Computed values

crystal; space group; case; theory; remark; zero phonon line (electron capture at charge -1) [eV]; relaxation energy (electron capture at charge -1) [eV]; mean phonon energy (electron capture at charge -1) [meV]; lower bound on the Huang Rhys factor (electron capture at charge -1); classical barrier to nonradiative capture (electron capture at charge -1) [eV]; emission peak if radiative (electron capture at charge -1) [eV]
ordered Mg0.2Cd0.8S; R3m; Mg vacancy (V_Mg); r2SCAN+rVV10 with HSE06 band edges; further charges may be stable; 1.09; 0.58; 29; 19.8; 0.11; 0.51